Computed values

Compound	Symmetry	System	Method	Surface energy γ [J/m2]
InSbSe	Pnma, no. 62	(001) face	r2SCAN+rVV10	0.17
HfFeNi4	F-43m, no. 216	(211) face	DFT-r2SCAN	2.39